[r2SCAN] LaPt3Cu2 in P6/mmm: enthalpy of formation = -0.7 eV/atom